First-principles data

According to r²SCAN+SOC, electrons in TiGeO4 in P21/c has a (S²σ/τ)_max at T = 300 K of 5.9 ×10¹⁰ W/(m K² s), a (S²σ/τ)_max at T = 600 K of 24 ×10¹⁰ W/(m K² s) and a (S²σ/τ)_max at T = 900 K of 43 ×10¹⁰ W/(m K² s).
At the r²SCAN+SOC level, electrons in AgTaO3 in R-3c shows a (S²σ/τ)_max at T = 300 K of 30 ×10¹⁰ W/(m K² s), a (S²σ/τ)_max at T = 600 K of 70 ×10¹⁰ W/(m K² s) and a (S²σ/τ)_max at T = 900 K of 100 ×10¹⁰ W/(m K² s).
According to HSE06+SOC, conduction electrons in gallium(II) telluride (GaTe) in R3m has a maximum power factor divided by relaxation time at 600 K with a Seebeck coefficient magnitude of at least 100 μV/K of 22 ×10¹⁰ W/(m K² s) and a maximum power factor divided by relaxation time at 900 K with a Seebeck coefficient magnitude of at least 100 μV/K of 48 ×10¹⁰ W/(m K² s).
According to HSE06+SOC, electrons in BiGaSe3 in Ama2 has a (S²σ/τ)_max at T = 300 K of 6.2 ×10¹⁰ W/(m K² s), a (S²σ/τ)_max at T = 600 K of 15 ×10¹⁰ W/(m K² s) and a (S²σ/τ)_max at T = 900 K of 22 ×10¹⁰ W/(m K² s).
At the r²SCAN+SOC level, hole-type charge carriers in Cu2HgSe4Si in Pmn21 (remark: The undoped crystal's own electrons and holes change the coefficient by 10 μV/K or more up to 10¹⁹ per cm³ at 600 K and up to 10²⁰ at 900 K, and the second set's often at heavier doping and lower temperature too. Those values, of which some even have their sign reversed, hang on the gap, and on giving electrons and holes the same relaxation time. r2SCAN usually makes a gap too narrow. HSE06 gives these bands a gap of 1.01 eV) shows a maximum power factor divided by relaxation time at 300 K with a Seebeck coefficient magnitude of at least 100 μV/K of 8.4 ×10¹⁰ W/(m K² s).
At the r²SCAN+SOC level, holes in AgGaTeS in Cc (remark: The undoped crystal's own electrons and holes change the coefficient by 10 μV/K or more up to 10¹⁸ per cm³ at 900 K, and the second set's often at heavier doping and lower temperature too. Those values hang on the gap, and on giving electrons and holes the same relaxation time. r2SCAN usually makes a gap too narrow. HSE06 gives these bands a gap of 1.58 eV) shows a (S²σ/τ)_max at T = 300 K of 13 ×10¹⁰ W/(m K² s), a (S²σ/τ)_max at T = 600 K of 26 ×10¹⁰ W/(m K² s) and a (S²σ/τ)_max at T = 900 K of 34 ×10¹⁰ W/(m K² s).
According to HSE06+SOC, conduction electrons in lead(II) telluride (PbTe) in P63/mmc has a (S²σ/τ)_max at T = 600 K of 15 ×10¹⁰ W/(m K² s) and a (S²σ/τ)_max at T = 900 K of 33 ×10¹⁰ W/(m K² s).
At the HSE06+SOC level, electrons in Ba2CaGa2P4 in C2/m shows a maximum power factor divided by relaxation time at 300 K with a Seebeck coefficient magnitude of at least 100 μV/K of 8.0 ×10¹⁰ W/(m K² s).
According to HSE06+SOC, conduction electrons in ordered Ba0.5Sr0.5As in P-62m has a (S²σ/τ)_max at T = 300 K of 21 ×10¹⁰ W/(m K² s), a (S²σ/τ)_max at T = 600 K of 50 ×10¹⁰ W/(m K² s) and a (S²σ/τ)_max at T = 900 K of 75 ×10¹⁰ W/(m K² s).
At the r²SCAN+SOC level, hole-type charge carriers in LaOSbZn in P4/nmm (remark: The undoped crystal's own electrons and holes change the coefficient by 10 μV/K or more up to 10¹⁹ per cm³ at 300 K, up to 10²⁰ at 600 K and up to 10²⁰ at 900 K, and the second set's often at heavier doping and lower temperature too. Those values, of which some even have their sign reversed, hang on the gap, and on giving electrons and holes the same relaxation time. r2SCAN can close a real gap. HSE06 gives these bands a gap of 0.36 eV) shows a (S²σ/τ)_max at T = 300 K of 7.0 ×10¹⁰ W/(m K² s), a (S²σ/τ)_max at T = 600 K of 24 ×10¹⁰ W/(m K² s) and a (S²σ/τ)_max at T = 900 K of 44 ×10¹⁰ W/(m K² s).
According to HSE06+SOC, conduction electrons in barium aluminum borate difluoride (BaAl(BO3)F2) in P63/m has a (S²σ/τ)_max at T = 300 K of 6.7 ×10¹⁰ W/(m K² s), a (S²σ/τ)_max at T = 600 K of 22 ×10¹⁰ W/(m K² s) and a (S²σ/τ)_max at T = 900 K of 35 ×10¹⁰ W/(m K² s).
According to HSE06+SOC, holes in BaO2 in Cmce (remark: The holes are so heavy that they may hop rather than move in bands, which the calculation assumes) has a (S²σ/τ)_max at T = 300 K of 6.5 ×10¹⁰ W/(m K² s), a (S²σ/τ)_max at T = 600 K of 7.4 ×10¹⁰ W/(m K² s) and a (S²σ/τ)_max at T = 900 K of 8.4 ×10¹⁰ W/(m K² s).